DFT results

Calculations on Ag4TeS5 (space group I4/m) with DFT-r2SCAN yield a conventional cell volume (20 atoms) of 388.8 Å³.
With DFT-PBEsol, we obtain for rhombohedral Rh3Ni (space group No. 166) a conventional cell volume (hexagonal axes, Z = 3) of 154.1 Å³.
With DFT (LDA), we obtain for Cd2Zn3S4Te (space group R3m) a conventional cell volume (hexagonal axes) of 671.3 Å³ and a number of formula units Z of 3.
With HISS+SOC, we obtain for rhombohedral CoAgSb6 (space group No. 148) a conventional cell volume (hexagonal axes) of 579.3 Å³ and a number of atoms in the cell of 24.
Calculations on Sr2ZnP (space group Amm2) with r2SCAN+rVV10 yield a conventional cell volume of 218.9 Å³ and a number of formula units Z of 2.
Calculations on SrOs2O6 (space group P63/mcm) with N12 yield a conventional cell volume of 249.4 Å³, a number of formula units Z of 2 and a volume per atom of 13.86 Å³.
With r2SCAN+rVV10, we obtain for monoclinic Sn5Te7 (space group No. 12) a conventional cell volume (Z = 2) of 779.0 Å³ and a volume per atom of 32.46 Å³.
Calculations on cubic Co7Au (space group No. 225) with EAM (force field) yield a conventional cell volume of 381.7 Å³, a number of atoms in the cell of 32 and a volume per atom of 11.93 Å³.